Simulation summary

At the DFT-r2SCAN level, LiMg2Ni2Sb2 (I-42d, No. 122) shows a volume of the unit cell of 464.0 Å³, a number of atoms in the cell of 28 and a volume per atom of 16.57 Å³.

According to DFT-r2SCAN, BaCu3Ga2 (Cmcm, No. 63) has a unit cell volume of 441.4 Å³, a number of atoms in the cell of 24 and a volume per atom of 18.39 Å³.

At the DFT-r2SCAN level, Ir2Ni8Zn (C2/m) shows a volume of the conventional unit cell of 249.9 Å³, a number of formula units Z of 2 and a volume per atom of 11.36 Å³.

According to r²SCAN+D3(BJ)-ATM, Sr3TaVO8 (R3m) has a unit cell volume (hexagonal axes) of 576.4 Å³ and a number of atoms in the cell of 39.

At the MACE-MPA-0 (machine-learned potential) level, Sr3CaPb2Ti2O12 (P-4) shows a unit cell volume (20 atoms) of 270.6 Å³.

At the DFT-PBEsol level, BaRuTe (P-6m2) shows a cell volume of 83.87 Å³ and a number of atoms in the cell of 3.

According to DFT-r2SCAN, BaRu2GeP (I4mm, No. 107) has a cell volume V of 205.6 Å³ and a number of atoms in the cell of 10.

At the r²SCAN+rVV10 level, As2SO4F4 (P-4, No. 81) shows a unit cell volume of 170.1 Å³ and a number of formula units Z of 1.

At the DFT-r2SCAN level, GaRhO3 (P63/mmc, No. 194) shows a cell volume (Z = 2) of 103.9 Å³.

At the DFT-r2SCAN level, VRu15B24 (P3m1, No. 156) shows a cell volume V of 372.8 Å³ and a number of atoms in the cell of 40.

According to DFT-PBE, Bi2InN3 (I4/mmm, No. 139) has a unit-cell volume of 195.9 Å³ and a number of formula units Z of 2.

At the optB86b-vdW level, La2Zn2Al4SiGe (Amm2) shows a unit-cell volume of 393.1 Å³, a number of atoms in the cell of 20 and a volume per atom of 19.65 Å³.

At the PET-OMat-S (machine-learned potential) level, Ti6MgS2 (P-62m, No. 189) shows a unit cell volume (9 atoms) of 141.9 Å³.

According to DFT-PBEsol, In2Al2NAs3 (Cm) has a volume of the conventional unit cell (Z = 2) of 343.2 Å³.

At the SCAN level, Hf2Ti2Al3 (P6/mmm, No. 191) shows a unit cell volume (Z = 1) of 123.1 Å³.

At the optB88-vdW level, LuAuSn (P63mc, No. 186) shows a volume of the conventional unit cell (6 atoms) of 139.6 Å³.